Compound  Space group  Case  Theory  Result
L12 ScAl<sub>3</sub>  -  -  r2SCAN  highest zone-centre vibrational wavenumber excluding the longitudinal-optical (LO) shift 347 cm⁻¹; minimum optical vibrational frequency 247 cm⁻¹; RMS phonon frequency 252 cm⁻¹
BaSbO2I  Cmcm  -  r²SCAN+rVV10  total magnetic moment per atom 0.00 μB/atom
rock-salt ScSe  Fm-3m  -0.75% uniaxial strain along [110]  PBEsol  electronic DOS in a window of about ±0.2 eV centered on the Fermi energy 0.587 states/eV per atom; avg. Fermi velocity v<sub>F</sub> 6.693 10⁵ m/s; isotropically averaged Drude plasma energy 6.111 eV; ρ<sub>0λ</sub> averaged over transport directions 9.373 10⁻¹⁶ Ω m²; energy difference ΔE with respect to the unstrained lattice 0.300 meV atom⁻¹; uniaxial stress (+ tensile, − compressive) -0.640 GPa
Ti<sub>3</sub>Te (titanium telluride)  I-4  -  r2SCAN  mass density 6.13 g/cm3; E<sub>hull</sub> (compound itself excluded from the hull) 11 meV atom⁻¹; atomisation energy per atom 4.50 eV per atom; DOS at the Fermi level 0.70 per eV per atom
MnGeTe2  R-3m  -  r²SCAN+rVV10  theoretical minimum direct band gap 0.91 eV
LaTbNi<sub>2</sub>Si<sub>4</sub> (lanthanum terbium nickel silicide)  Amm2  -  r2SCAN  mass density 6.42 g/cm3; E<sub>hull</sub> (compound itself excluded from the hull) 6 meV atom⁻¹; DOS at the Fermi level 0.38 per eV per atom
GaBAs<sub>2</sub>  P-4m2  -  HSE06  theoretical E<sub>g</sub> (direct) 1.406 eV
tin in the (001) face of silicon at +2 percent strain with the bromine chemical potential set to Δμ = −0.48 eV  -  -  Ours   (r²SCAN)  surface energy (E<sub>surf</sub>) 0.793 J/m2; chemical potential for surface clearing -1.11 eV; average surface stress f 0.0902 N/m; distance from a phase boundary 0.60 eV
intermetallic NiPd  R-3m  -  r2SCAN  maximum on-site magnetic moment 1.07 μ_B; μ_0M_s 0.51 T; absolute spin polarisation at the Fermi level 71 %; lowest energy among non-FM spin configurations, referenced to FM 10.5 meV per magnetic atom
LaBiIrO<sub>6</sub> (lanthanum bismuth iridium oxide)  P-1  -  r2SCAN  maximum on-site magnetic moment 0.99 μ_B; μ_0M_s 0.00 T; lowest energy among non-FM spin configurations, referenced to FM -80 meV per magnetic atom
Ni6Fe3Si3O16  Pmm2  -  r2SCAN  mass density 5.26 g/cm3; E<sub>hull</sub> (compound itself excluded from the hull) 35 meV atom⁻¹; atomisation energy per atom 5.48 eV per atom
BaPtAs (barium platinum arsenide)  P-6m2  -  r2SCAN  shear modulus 31 GPa; modulus of elasticity 81 GPa
K<sub>2</sub>PtAs<sub>2</sub>Se<sub>6</sub>  P-3  -  r²SCAN+rVV10  total magnetic moment per atom 0.00 μB/atom
ScNiP (scandium nickel phosphide)  P-6m2  -  r2SCAN  width of the energy window where the principal components of Re ε differ in sign 0.00 eV; C*<sub>ab</sub> 17; lightness index L* 73; CIELAB a* 2; CIE 1976 colour parameter b* 17; smallest principal plasma frequency ħω_p 4.15 eV
Li2SiO3  Aem2  -  r2SCAN  shear modulus 58 GPa; modulus of elasticity 142 GPa
Mg<sub>2</sub>ZnBN<sub>3</sub>  Pmmm  -  r²SCAN+rVV10  total magnetic moment per atom 0.00 μB/atom
intermetallic Sc<sub>2</sub>PtAu  P4/mmm  -  r2SCAN  total magnetic moment per atom 0.00 μB/atom
ScYGaN<sub>3</sub> (scandium yttrium gallium nitride)  P3m1  -  PBEsol  static dielectric constant ε<sub>0</sub> 50.0
Fe2TiSb  Fm-3m  double counting: fixed, kelvin: 600  PBEsol+DMFT at 600 K with a fixed double counting  share of the density of states projected onto magnetic ions at the poorer gap edge in dynamical mean-field theory (0 if there is no gap or a wide band sets it) 0.0 %
BaCl<sub>3</sub> (barium chloride)  P6<sub>3</sub>/mmc  -  time-dependent LDA  energy of the dominant peak in the electron energy-loss spectrum from time-dependent DFT 24.3 eV
Cs2Cu3V2Se8  C2  -  r2SCAN  mass density 4.61 g/cm3; E<sub>hull</sub> (compound itself excluded from the hull) 28 meV atom⁻¹; atomisation energy per atom 3.68 eV per atom; DOS at the Fermi level 0.52 per eV per atom
ScNiAs (scandium nickel arsenide)  F-43m  -  HSE06  theoretical E<sub>gap</sub> 0.71 eV
BaHgO<sub>2</sub> (barium mercury oxide)  R-3m  -0.5% equibiaxial strain in (0001)  GW (G0W0@PBE)  theoretical E<sub>g</sub> (direct) 4.460 eV
K<sub>2</sub>(N<sub>3</sub>)I  P4/mbm  -  HSE06  theoretical minimum direct band gap 5.27 eV